Calculated properties

orthorhombic Cs<sub>4</sub>GdRbSe<sub>4</sub> (Pmmn) was studied in PBE, where its net magnetic moment equals 0.70 μB/atom.
rhombohedral Ag<sub>2</sub>CdCs<sub>2</sub> (R-3m) was studied in r²SCAN, where its net magnetic moment equals 0.00 μB/atom.
trigonal Bi<sub>7</sub>Br<sub>3</sub>Se<sub>9</sub> (P3) was studied in r2SCAN+rVV10, where its net magnetic moment equals 0.00 μB/atom.
CsBaBe4As4 (P4/mmm) was studied in PBE, where its net magnetic moment equals 0.00 μB/atom.
monoclinic O<sub>10</sub>P<sub>2</sub>TiW (Pc) was studied in r2SCAN+rVV10, where its net magnetic moment equals 0.00 μB/atom.
Within r2SCAN+U, monoclinic Co<sub>2</sub>LiO<sub>4</sub> (P2/m) is found to have a net magnetic moment of 0.00 μB/atom.
Ag2HgSnSe4 (Pmn21) was studied in PBE, where its net magnetic moment equals 0.00 μB/atom.
Within r2SCAN+rVV10, rhombohedral Te<sub>4</sub>Ti<sub>3</sub> (R-3m) is found to have a net magnetic moment of 0.00 μB/atom.
Within r2SCAN+rVV10, tetragonal Br<sub>4</sub>SnZn (P-42<sub>1</sub>c) is found to have a net magnetic moment of 0.00 μB/atom.
Within r2SCAN+rVV10, orthorhombic Cl<sub>2</sub>K<sub>5</sub>S<sub>4</sub>Sb (Amm2) is found to have a net magnetic moment of 0.00 μB/atom.
Within r²SCAN, BaCe2ZnS5 (I4/mcm) (remark: the magnetic order is undecided) is found to have a net magnetic moment of 0.22 μB/atom.
Cs2CaSiTe4 (Fddd) was studied in r2SCAN+rVV10, where its net magnetic moment equals 0.00 μB/atom.
orthorhombic CoFe<sub>2</sub>Ni (Pmmm) was studied in PW91, where its net magnetic moment equals 1.83 μB/atom.
Within r²SCAN, cubic Mg<sub>5</sub>Sb<sub>2</sub>Te<sub>2</sub> (F-43m) is found to have a net magnetic moment of 0.00 μB/atom.
Within rev-vdW-DF2, rhombohedral Cd<sub>2</sub>Te<sub>3</sub>Zn (R3m) is found to have a net magnetic moment of 0.00 μB/atom.
monoclinic potassium iron trifluoride (KFeF<sub>3</sub>) (C2/m) was studied in r²SCAN, where its net magnetic moment equals 0.40 μB/atom.
Within PBE, hexagonal Cr<sub>3</sub>HC<sub>2</sub>O<sub>2</sub> (P-6m2) is found to have a net magnetic moment of 0.00 μB/atom.
tetragonal H<sub>4</sub>TaTi (P4/mmm) was studied in r²SCAN, where its net magnetic moment equals 0.00 μB/atom.
La2SiO4Se (Pbcm) was studied in HSE06, where its net magnetic moment equals 0.00 μB/atom.
tetragonal F<sub>2</sub>Mn<sub>3</sub>O<sub>2</sub> (I4<sub>1</sub>md) was studied in r2SCAN+U, where its net magnetic moment equals 0.00 μB/atom.
Within r²SCAN, rhombohedral Li<sub>2</sub>P<sub>3</sub>Zr<sub>2</sub> (R-3m) is found to have a net magnetic moment of 0.00 μB/atom.
Within HSEsol, PbFCl-type strontium fluoroiodide is found to have a net magnetic moment of 0.00 μB/atom.
Within r²SCAN, TiNbSn (P63/mmc) is found to have a net magnetic moment of 0.30 μB/atom.
Within r²SCAN, trigonal F<sub>12</sub>Na<sub>3</sub>RbTh<sub>2</sub> (P3) is found to have a net magnetic moment of 0.00 μB/atom.